DFT results

Calculations on the (201̄) surface plane of monoclinic PdSiSe₃ (C2/m, No. 12) (outermost layer Se, subsurface Pd) with r2SCAN+rVV10 yield a theoretical gap at face of 1.13 eV.
Calculations on the (001) surface plane of orthorhombic NaGaH₄ (Cmcm, No. 63) (outermost layer H, subsurface NaGaH₂) with r2SCAN yield a theoretical gap at face of 5.33 eV.
With r2SCAN+rVV10, we obtain for the (100) surface plane of triclinic C₂₀H₂₆CoF₈N₄O₁₀ (P1̄, No. 2) (outermost layer H, subsurface H (out of OH), C, CH, a half layer of H, N, C (out of CH₂), N (out of CN), H, a half layer of C₄H₄, C (out of CN), 2 H (out of CH₂), a half layer of H, H, 2 H, O (out of OH), 2 O and F) a theoretical gap at face of 1.89 eV.
With r2SCAN, we obtain for the (010) surface of Ba8Al10O5(BO3)12 (P-1) (ending in half a plane of Ba2O2 over half a plane of Ba2O2 and B) a theoretical gap at face of 3.36 eV.